With r2SCAN meta-GGA, we obtain for CaSnV$_2$O$_8$ in C2/m, #12 a mean on site force constant (Ca) of 106 N/m, a mean on site force constant (Sn) of 406 N/m, a mean on site force constant (V) of 810 N/m and a mean on site force constant (O) of 256 N/m. Calculations on CuS$_3$O$_9$ in Cc, #9 with r2SCAN meta-GGA yield a mean on site force constant (Cu) of 176 N/m, a mean on site force constant (S) of 1035 N/m and a mean on site force constant (O) of 376 N/m. With r2SCAN meta-GGA, we obtain for Dy$_2$Zn(SO$_4$)$_2$(TeO$_3$)$_2$ in P-1, #2 a mean on site force constant (Dy) of 213 N/m, a mean on site force constant (Zn) of 151 N/m, a mean on site force constant (Te) of 493 N/m, a mean on site force constant (S) of 1236 N/m and a mean on site force constant (O) of 304 N/m. Calculations on Ba$_2$MnTeSe$_2$ in Pnma, #62 with r²SCAN+rVV10 yield a mean on site force constant (Ba) of 63 N/m, a mean on site force constant (Mn) of 101 N/m, a mean on site force constant (Te) of 83 N/m and a mean on site force constant (Se) of 76 N/m. Calculations on CrO$_3$ (chromium trioxide) in P2$_1$/c, #14 with r²SCAN+rVV10 yield a mean on site force constant (Cr) of 943 N/m and a mean on site force constant (O) of 302 N/m. Calculations on BaAu$_2$GeSe$_2$S$_2$ in C2, #5 with r²SCAN+rVV10 yield a mean on site force constant (Ba) of 46 N/m, a mean on site force constant (Au) of 112 N/m, a mean on site force constant (Ge) of 227 N/m, a mean on site force constant (Se) of 129 N/m and a mean on site force constant (S) of 136 N/m. Calculations on perovskite-type YRh3B in Pm-3m with r2SCAN meta-GGA yield a mean on site force constant (Y) of 130 N/m, a mean on site force constant (Rh) of 169 N/m and a mean on site force constant (B) of 203 N/m. With r2SCAN meta-GGA, we obtain for α-pentatantalum trisilicide in I4/mcm, #140 a mean on site force constant (Ta) of 248 N/m and a mean on site force constant (Si) of 245 N/m. Calculations on RhBr$_3$ (rhodium(III) bromide) in C2/m, #12 with r²SCAN+rVV10 yield a mean on site force constant (Rh) of 273 N/m and a mean on site force constant (Br) of 108 N/m. Calculations on AgB2O4 in I-42d with r2SCAN meta-GGA yield a mean on site force constant (Ag) of 217 N/m, a mean on site force constant (B) of 470 N/m and a mean on site force constant (O) of 387 N/m.